PET-MAD-S 1.6 (machine-learned potential) gives InTi7 (Fm-3m) a minimum optical phonon frequency ω_min at the Γ point (imaginary modes negative) of 109.3 cm-1.

DFT-LDA predicts that CaMgO2 (R-3m) has a minimum optical phonon frequency ω_min at the Γ point (imaginary modes negative) of 219.8 cm-1, a one-third of the trace of the high-frequency dielectric tensor of 3.669, a directionally averaged long-wavelength refractive index of 1.915 and a birefringence (n_e − n_o) of -0.004.

HSE12s predicts that In3As2 (R-3m) has a minimum optical phonon frequency ω_min at the Γ point (imaginary modes negative) of 53.12 cm-1.

PET-OMat-S (machine-learned potential) predicts that GaIn4N2Sb3 (R3m) has a minimum optical phonon frequency ω_min at the Γ point (imaginary modes negative) of 20.91 cm-1.

DFT (PBEsol) gives TaRhCu2 (I-4m2) a minimum optical phonon frequency ω_min at the Γ point (imaginary modes negative) of 137.9 cm-1, a phonon-induced electrical resistivity parallel to the basal plane at 300 K of 44.56 micro-ohm cm, a phonon-limited resistivity along the c axis at 300 K of 160.3 micro-ohm cm and an electron mean free path λ (300 K) of 6.589 nm.

PET-OMAD-S (machine-learned potential) gives KN3 (R-3m) a minimum optical phonon frequency ω_min at the Γ point (imaginary modes negative) of 123.7 cm-1.

DFT (PBEsol) predicts that Au2Pd3Zr (Cmmm) has a minimum optical phonon frequency ω_min at the Γ point (imaginary modes negative) of 87.80 cm-1.

HSE06 hybrid DFT predicts that Mo5Ta (Cmmm) has a minimum optical phonon frequency ω_min at the Γ point (imaginary modes negative) of 163.2 cm-1.

HSE06 hybrid DFT predicts that Al2Sr2O5 (C2/m) has a minimum optical phonon frequency ω_min at the Γ point (imaginary modes negative) of 104.7 cm-1.

PET-MAD-S 1.6+D3(BJ) (machine-learned potential) gives Zr3S2Se4 (P-3m1) a minimum optical phonon frequency ω_min at the Γ point (imaginary modes negative) of 21.30 cm-1.

HSE06 hybrid DFT gives Zn2AgAu2Ca (P-3m1) (-1% biaxial strain in the (0001) plane) a minimum optical phonon frequency ω_min at the Γ point (imaginary modes negative) of 57.34 cm-1.

DFT (PBEsol) gives CoW2Ta2 (I4/mmm) (remark: not the ground state) a minimum optical phonon frequency ω_min at the Γ point (imaginary modes negative) of 93.34 cm-1.

r2SCAN meta-GGA predicts that R-Nb2O5 (C2/m) (-2% uniaxial strain along [010]) has a minimum optical phonon frequency ω_min at the Γ point (imaginary modes negative) of 122.1 cm-1, a one-third of the trace of the high-frequency dielectric tensor of 4.689 and a directionally averaged long-wavelength refractive index of 2.165. In experiments on unstrained Nb2O5 (B, C2/c), the refractive index is 2.64 (at 632.8 nm).

r2SCAN meta-GGA predicts that InB3Sb2As2 (Amm2) (-1.5% biaxial strain in the (001) plane) has a minimum optical phonon frequency ω_min at the Γ point (imaginary modes negative) of 20.35 cm-1.

DFT (PBEsol) gives SnSiGe2 (P3m1) (+3% uniaxial strain along [1-100]) (remark: doubtful: differences from other cells or methods may come from unequal k-meshes, smearings or other settings) a minimum optical phonon frequency ω_min at the Γ point (imaginary modes negative) of 32.44 cm-1.

DFT (PBEsol) predicts that Al2TiHf (P4/mmm) (+3% shear strain between [001] and [110]) has a minimum optical phonon frequency ω_min at the Γ point (imaginary modes negative) of 207.5 cm-1.